Simulation summary

Ga₂AlInS₆ (gallium aluminum indium sulfide) (R3) by PET-MAD-S 1.6 (machine-learned potential) -> unit-cell volume (hexagonal axes, 30 atoms) 566.6 Å³
In₄NP₂As (P3m1) by PBEsol -> unit-cell volume (8 atoms) 187.2 Å³